First-principles data

formula  space group  theory  result
Cr<sub>2</sub>FeO<sub>6</sub>  P4<sub>2</sub>/mnm  r²SCAN+U  unit cell volume (18 atoms) 175.1 Å³; volume per atom 9.730 Å³
O<sub>3</sub>Rh<sub>2</sub>  R-3c  r²SCAN+U+rVV10  cell volume V (hexagonal axes, 30 atoms) 314.7 Å³
BaNb<sub>2</sub>O<sub>6</sub>  P-31m  r2SCAN  volume of the conventional unit cell (Z = 1) 140.5 Å³; volume per atom 15.61 Å³
Ge<sub>3</sub>Pd<sub>4</sub>Pt<sub>2</sub>  Amm2  HSE06  conventional cell volume 271.7 Å³; number of formula units Z 2